{"formula": "Nd3GaO6", "sg": "Cmc2_1", "xc": "r²SCAN", "highest principal lattice thermal conductivity (LTC) at 300 K from an r2SCAN phonon BTE calculation [W m⁻¹ K⁻¹]": 5.80}
{"formula": "Zr6TiC7", "sg": "R-3m", "case": "neutral N at an interstitial site, 42-atom cell", "xc": "HSE06", "electronic density of states near the Fermi level (within about 0.4 eV) [states/eV per atom]": 0.152}